Computed values

Task: estimate the r2SCAN+rVV10 result for monoclinic C10H12MnN2O6 (110) [C2/c, no. 15] (terminated by H (out of NH2), with H (out of CH), H (out of OH), C (out of C2H), C, H, H, CH (out of C2H), O (out of OH), C (out of CH), NH (out of NH2) and CO beneath).
Answer: tensile surface stress averaged over directions 0.1 N/m

Task: estimate the r2SCAN+rVV10 result for the (101) surface of InGaAs2 [I-42d] (ending in half a plane of As over Ga).
Answer: tensile surface stress averaged over directions 1.1 N/m

Task: estimate the r²SCAN result for monoclinic MnIr5 (100) [P2/m, no. 10] (terminated by a half layer of Mn, with Ir beneath).
Answer: tensile surface stress averaged over directions 2.8 N/m

Task: estimate the r²SCAN result for orthorhombic Eu2Rh5B4 (001) [Fmmm, no. 69] (terminated by a half layer of Rh, with Eu beneath).
Answer: tensile surface stress averaged over directions 2.4 N/m

Task: estimate the r²SCAN result for the (001) surface of Sc5HfN4 [C2/m] (ending in half a plane of Sc over Sc and N).
Answer: tensile surface stress averaged over directions 0.9 N/m

Q: What does r²SCAN give for the (111) surface of CdO [Fm-3m] (ending in half a plane of O over Cd)?
A: The tensile surface stress averaged over directions is -0.8 N/m.

Task: estimate the r²SCAN result for monoclinic Sr3Ga2P4 (101) [C2/c, no. 15] (Ga-terminated, with P beneath).
Answer: tensile surface stress averaged over directions 0.4 N/m

Q: What does r²SCAN give for the (112) surface of Fe6GaAl [P4/mmm] (ending in Fe6GaAl over Fe6GaAl)?
A: The tensile surface stress averaged over directions is 2.0 N/m.

Task: estimate the r²SCAN result for L10 MnPd (001) (terminated by a half layer of Mn, with Pd beneath).
Answer: tensile surface stress averaged over directions 0.4 N/m

Task: estimate the r²SCAN result for L12 YPd3 (110) [Pm-3m, no. 221] (terminated by a half layer of Pd, with YPd beneath).
Answer: tensile surface stress averaged over directions 1.1 N/m

Q: What does r²SCAN give for the (100) surface of Zr2Ga3 [Fdd2] (ending in ZrGa over Ga)?
A: The tensile surface stress averaged over directions is 1.6 N/m.

Task: estimate the r2SCAN+rVV10 result for tetragonal Ba7SnBi2O2 (101) [I4/mmm, no. 139] (terminated by a half layer of Ba, with BaO beneath).
Answer: tensile surface stress averaged over directions 0.4 N/m

Q: What does r²SCAN give for monoclinic SrAg2SiSe2S2 (100) [C2, no. 5] (Ag-terminated, with SeS beneath)?
A: The tensile surface stress averaged over directions is 1.4 N/m.

Q: What does r2SCAN+rVV10 give for monoclinic SrAs3 (001) [C2/m, no. 12] (Sr-terminated, with As beneath)?
A: The tensile surface stress averaged over directions is -0.2 N/m.

Task: estimate the r²SCAN result for trigonal BaPt2O6 (10-11) [P-31m, no. 162] (terminated by 2 O, with Pt beneath).
Answer: tensile surface stress averaged over directions 0.5 N/m

Task: estimate the r²SCAN result for τ1-Fe3Al3Si2 (10-1) (FeSi-terminated, with Al beneath).
Answer: tensile surface stress averaged over directions 1.3 N/m

Task: estimate the r²SCAN result for orthorhombic TlFe2S2 (150) [Cmcm, no. 63] (S-terminated, with TlFe2 beneath).
Answer: tensile surface stress averaged over directions 0.2 N/m

Task: estimate the r²SCAN result for the (0001) surface of Sc5Sn3 [P63/mcm] (ending in half a plane of Sc over Sc3Sn3).
Answer: tensile surface stress averaged over directions 0.4 N/m

Task: estimate the r²SCAN result for orthorhombic ZrBi (001) [Cmcm, no. 63] (Bi-terminated, with Zr beneath).
Answer: tensile surface stress averaged over directions 2.4 N/m

Q: What does r²SCAN give for the (001) surface of SrMnCuGe2 [I-4m2] (ending in half a plane of Sr over Ge)?
A: The tensile surface stress averaged over directions is 0.5 N/m.

Task: estimate the r²SCAN result for tetragonal MgHfRhIn (100) [P4mm, no. 99] (terminated by a half layer of MgHf, with RhIn beneath).
Answer: tensile surface stress averaged over directions 1.0 N/m

Task: estimate the r²SCAN result for rhombohedral CsBrF6 (14-50) [R-3, no. 148] (terminated by 2 F (out of CsBrF6), with CsBrF4 (out of CsBrF6) and CsBrF6 beneath).
Answer: tensile surface stress averaged over directions 0.1 N/m

Q: What does r²SCAN give for orthorhombic Zr4N (001) [Cmce, no. 64] (terminated by a half layer of N, with Zr beneath)?
A: The tensile surface stress averaged over directions is 1.0 N/m.

Q: What does r²SCAN give for tetragonal Ce2O2Te (101) [I4/mmm, no. 139] (terminated by a half layer of Te, with O beneath)?
A: The tensile surface stress averaged over directions is 0.2 N/m.